Task: estimate the r2SCAN meta-GGA result for a (131) slab of Nb₂TaC₃ (C2/m, no. 12) (Nb2TaC3-terminated, with Nb2TaC3 beneath).
Answer: azimuthally averaged tensile surface stress 4.2 N/m

Task: estimate the r2SCAN meta-GGA result for the (001) surface of Ti2CrRh (P4/mmm) (ending in half a plane of Rh over Ti).
Answer: azimuthally averaged tensile surface stress 1.6 N/m

Q: What does r2SCAN meta-GGA give for a (011) slab of Mn₂WB₄ (Immm, no. 71) (B-terminated, with B and Mn beneath)?
A: The azimuthally averaged tensile surface stress is 1.3 N/m.

Q: What does r2SCAN meta-GGA give for the (103) surface of NdRu2Ge2 (I4/mmm) (ending in Ru over Ge)?
A: The azimuthally averaged tensile surface stress is 0.7 N/m.

Task: estimate the r2SCAN meta-GGA result for a (110) slab of TaCsB₂O₆ (Pmn2₁, no. 31) (BO₂-terminated, with 2 O beneath).
Answer: azimuthally averaged tensile surface stress -0.5 N/m

Task: estimate the r2SCAN meta-GGA result for a (101̄0) slab of InPdDy (P6̄2m, no. 189) (terminated by a half-occupied layer of InPdDy, with In beneath).
Answer: azimuthally averaged tensile surface stress 0.9 N/m

Task: estimate the r2SCAN meta-GGA result for the (100) surface of CaY2Cu3 (P4/mmm) (ending in half a plane of Cu over CaY2).
Answer: azimuthally averaged tensile surface stress 0.5 N/m

Task: estimate the r²SCAN+rVV10 result for a (010) slab of CdLuCsTe₃ (Cmcm, no. 63) (terminated by a half-occupied layer of Cs, with 2 Te beneath).
Answer: azimuthally averaged tensile surface stress 0.0 N/m

Q: What does r²SCAN+rVV10 give for a (100) slab of SmSbTe (P4/nmm, no. 129) (terminated by a half-occupied layer of SmSbTe, with SmSbTe beneath)?
A: The azimuthally averaged tensile surface stress is 0.9 N/m.

Task: estimate the r2SCAN meta-GGA result for a (001) slab of cesium tungstate (Pnma, no. 62) (Cs-terminated, with 2 O beneath).
Answer: azimuthally averaged tensile surface stress 0.1 N/m

Task: estimate the r2SCAN meta-GGA result for a (100) slab of CuHfGe (Pnma, no. 62) (Hf-terminated, with Cu beneath).
Answer: azimuthally averaged tensile surface stress -0.6 N/m

Q: What does r2SCAN meta-GGA give for the (100) surface of YPdGa (Pnma) (ending in Y over Ga)?
A: The azimuthally averaged tensile surface stress is 0.6 N/m.

Task: estimate the r2SCAN meta-GGA result for the (111) surface of CeN (Fm-3m) (ending in half a plane of Ce over N).
Answer: azimuthally averaged tensile surface stress -0.5 N/m

Task: estimate the r2SCAN meta-GGA result for a (001) slab of RhY₃Si₂ (Pnma, no. 62) (Y-terminated, with Si beneath).
Answer: azimuthally averaged tensile surface stress 1.4 N/m

Task: estimate the r2SCAN meta-GGA result for the (001) surface of LaIrIn2 (Cmcm) (ending in In over LaIr).
Answer: azimuthally averaged tensile surface stress 1.1 N/m

Q: What does r²SCAN+rVV10 give for a (010) slab of SnK₂Se₃ (P1̄, no. 2) (K-terminated, with Se beneath)?
A: The azimuthally averaged tensile surface stress is 0.1 N/m.